Computed values

MgIn2F8 (magnesium indium fluoride) (space group No. 12) / r²SCAN / specific heat capacity at constant volume cV (T = 298 K) 0.566 J g⁻¹ K⁻¹
LaRhTe (lanthanum rhodium telluride) (space group No. 216) / r2SCAN+rVV10 / specific heat capacity at constant volume cV (T = 298 K) 0.198 J g⁻¹ K⁻¹
ordered Mg0.5Zn0.5Te0.5Se0.5 (space group No. 160) / r2SCAN+rVV10 / specific heat capacity at constant volume cV (T = 298 K) 0.317 J g⁻¹ K⁻¹
Rb6AlSb3 (rubidium aluminum antimonide) (space group No. 11) / r2SCAN+rVV10 / specific heat capacity at constant volume cV (T = 298 K) 0.269 J g⁻¹ K⁻¹
ordered Hg0.5Zn0.5S (space group No. 122) / r²SCAN / specific heat capacity at constant volume cV (T = 298 K) 0.279 J g⁻¹ K⁻¹
NZP-type KHf2(PO4)3 / r²SCAN / specific heat capacity at constant volume cV (T = 298 K) 0.441 J g⁻¹ K⁻¹
olivine-type NaGdGeO4 / r²SCAN / specific heat capacity at constant volume cV (T = 298 K) 0.431 J g⁻¹ K⁻¹
AgSbF6 (space group No. 148) / r²SCAN / specific heat capacity at constant volume cV (T = 298 K) 0.484 J g⁻¹ K⁻¹
ErZnAsO (space group No. 129) / r²SCAN / specific heat capacity at constant volume cV (T = 298 K) 0.275 J g⁻¹ K⁻¹
Sr3Lu4O9 (space group R3) / r²SCAN / specific heat capacity at constant volume cV (T = 298 K) 0.304 J g⁻¹ K⁻¹
Ag2GaSbS4 (space group No. 31) / r²SCAN / specific heat capacity at constant volume cV (T = 298 K) 0.346 J g⁻¹ K⁻¹
SrS3 (strontium sulfide) (space group No. 113) / r²SCAN / specific heat capacity at constant volume cV (T = 298 K) 0.493 J g⁻¹ K⁻¹
Zn4(P2S6)3 (space group C2/m) / r2SCAN+rVV10 / specific heat capacity at constant volume cV (T = 298 K) 0.573 J g⁻¹ K⁻¹
Mg4MnO5 (magnesium manganese oxide) (space group No. 12) / r2SCAN+U / specific heat capacity at constant volume cV (T = 298 K) 0.820 J g⁻¹ K⁻¹
BaAg2ZrS4 (barium silver zirconium sulfide) (space group No. 23) / r2SCAN+rVV10 / specific heat capacity at constant volume cV (T = 298 K) 0.324 J g⁻¹ K⁻¹
Ba2WN3 (barium tungsten nitride) (space group No. 2) / r²SCAN / specific heat capacity at constant volume cV (T = 298 K) 0.246 J g⁻¹ K⁻¹
ordered W0.5Mo0.5SeS (space group No. 156) / r2SCAN+rVV10 / specific heat capacity at constant volume cV (T = 298 K) 0.263 J g⁻¹ K⁻¹
Ca2Nb2O7 (calcium niobium oxide) (space group No. 2) / r²SCAN / specific heat capacity at constant volume cV (T = 298 K) 0.557 J g⁻¹ K⁻¹
Ba2GeSe4 (space group P21/m) / r2SCAN+rVV10 / specific heat capacity at constant volume cV (T = 298 K) 0.253 J g⁻¹ K⁻¹
CoMnAlO4 (cobalt manganese aluminum oxide) (space group No. 91) / r2SCAN+U / specific heat capacity at constant volume cV (T = 298 K) 0.618 J g⁻¹ K⁻¹